Computed values

Q: What does r²SCAN+rVV10 give for C4H14GaN [Pnma, orthorhombic]?
A: The avg. Bader charge (N) is -1.15 e, the avg. Bader charge (H) is -0.02 e, the avg. Bader charge (Ga) is 1.19 e and the avg. Bader charge (C) is 0.06 e.

Task: estimate the r²SCAN result for Y5BS4 [I4/m].
Answer: avg. Bader charge (Y) 1.76 e, avg. Bader charge (B) -2.41 e and avg. Bader charge (S) -1.60 e

Task: estimate the r²SCAN result for Mg5Au6Ge [Cmmm].
Answer: avg. Bader charge (Mg) 1.63 e, avg. Bader charge (Au) -1.39 e and avg. Bader charge (Ge) 0.17 e

Task: estimate the r²SCAN result for Mg2CsP3O10 [Pbcn, orthorhombic].
Answer: avg. Bader charge (Cs) 0.93 e, avg. Bader charge (Mg) 1.78 e, avg. Bader charge (P) 3.88 e and avg. Bader charge (O) -1.61 e

Q: What does r²SCAN give for Ti3Y2Si4 [P2_1/c, monoclinic]?
A: The avg. Bader charge (Y) is 1.55 e, the avg. Bader charge (Ti) is 1.20 e and the avg. Bader charge (Si) is -1.68 e.

Task: estimate the r²SCAN result for ZnPd3Sr4 [Pmm2, orthorhombic].
Answer: avg. Bader charge (Sr) 1.28 e, avg. Bader charge (Pd) -1.44 e and avg. Bader charge (Zn) -0.81 e

Task: estimate the r²SCAN+rVV10 result for TiK2Sb2Se6 [C2/m, monoclinic].
Answer: avg. Bader charge (K) 0.81 e, avg. Bader charge (Ti) 1.74 e, avg. Bader charge (Sb) 1.09 e and avg. Bader charge (Se) -0.92 e

Q: What does r²SCAN give for Al3W4Zr2C3 [C2/c, monoclinic]?
A: The avg. Bader charge (Zr) is 1.58 e, the avg. Bader charge (W) is -0.11 e, the avg. Bader charge (Al) is 0.81 e and the avg. Bader charge (C) is -1.72 e.

Task: estimate the r²SCAN result for CuFe4Nb [F-43m, cubic].
Answer: avg. Bader charge (Nb) 1.07 e, avg. Bader charge (Fe) -0.22 e and avg. Bader charge (Cu) -0.19 e

Task: estimate the r²SCAN result for SrPt4Sn [F-43m].
Answer: avg. Bader charge (Sr) 1.38 e, avg. Bader charge (Pt) -0.53 e and avg. Bader charge (Sn) 0.73 e

Q: What does r²SCAN give for La2Rh4PdAs3 [P-4m2]?
A: The avg. Bader charge (La) is 1.60 e, the avg. Bader charge (Rh) is -0.47 e, the avg. Bader charge (Pd) is -0.34 e and the avg. Bader charge (As) is -0.32 e.

Task: estimate the r²SCAN result for Al2ZnTi [P4/mmm, tetragonal].
Answer: avg. Bader charge (Ti) 0.98 e, avg. Bader charge (Zn) -0.94 e and avg. Bader charge (Al) -0.02 e

Task: estimate the r²SCAN result for OsCaBaO6 [P312, trigonal].
Answer: avg. Bader charge (Ba) 1.70 e, avg. Bader charge (Ca) 1.60 e, avg. Bader charge (Os) 3.00 e and avg. Bader charge (O) -1.05 e

Task: estimate the r²SCAN result for Sn4AgPt3Ca2 [P-4m2, tetragonal].
Answer: avg. Bader charge (Ca) 1.47 e, avg. Bader charge (Pt) -1.40 e, avg. Bader charge (Ag) -0.39 e and avg. Bader charge (Sn) 0.42 e

Q: What does r²SCAN+rVV10 give for ordered Cs0.5Rb0.5SeH [Pm, monoclinic]?
A: The avg. Bader charge (Cs) is 0.79 e, the avg. Bader charge (Rb) is 0.82 e, the avg. Bader charge (H) is -0.14 e and the avg. Bader charge (Se) is -0.66 e.

Q: What does r²SCAN+rVV10 give for NiYBaTe3 [C2/m, monoclinic]?
A: The avg. Bader charge (Ba) is 1.40 e, the avg. Bader charge (Y) is 1.83 e, the avg. Bader charge (Ni) is 0.14 e and the avg. Bader charge (Te) is -1.12 e.

Task: estimate the r²SCAN result for Al2Mo3Ge4 [C2, monoclinic].
Answer: avg. Bader charge (Mo) -0.24 e, avg. Bader charge (Al) 1.54 e and avg. Bader charge (Ge) -0.59 e

Q: What does r²SCAN+U give for Al3Fe2Y3O12 [Ia-3d, cubic]?
A: The avg. Bader charge (Y) is 2.27 e, the avg. Bader charge (Fe) is 1.97 e, the avg. Bader charge (Al) is 2.55 e and the avg. Bader charge (O) is -1.53 e.

Q: What does r²SCAN+U give for MgMn2Fe2P4O16 [Pm, monoclinic]?
A: The avg. Bader charge (Mg) is 1.77 e, the avg. Bader charge (Mn) is 1.71 e, the avg. Bader charge (Fe) is 1.87 e, the avg. Bader charge (P) is 3.87 e and the avg. Bader charge (O) is -1.53 e.

Task: estimate the r²SCAN result for RhSn3 [Cmce].
Answer: avg. Bader charge (Rh) -0.87 e and avg. Bader charge (Sn) 0.29 e

Q: What does r²SCAN give for Bi3AuNi [C2/m, monoclinic]?
A: The avg. Bader charge (Ni) is -0.30 e, the avg. Bader charge (Au) is -0.56 e and the avg. Bader charge (Bi) is 0.29 e.

Task: estimate the r²SCAN result for NpAcRb2O6 [Fm-3m, cubic].
Answer: avg. Bader charge (Rb) 0.86 e, avg. Bader charge (Ac) 2.31 e, avg. Bader charge (Np) 2.93 e and avg. Bader charge (O) -1.16 e

Q: What does r²SCAN+rVV10 give for Zn2SrSb2 [P-3m1, trigonal]?
A: The avg. Bader charge (Sr) is 1.41 e, the avg. Bader charge (Zn) is 0.37 e and the avg. Bader charge (Sb) is -1.08 e.

Task: estimate the r²SCAN result for MnNb2 [I4/mmm, tetragonal].
Answer: avg. Bader charge (Nb) 0.37 e and avg. Bader charge (Mn) -0.74 e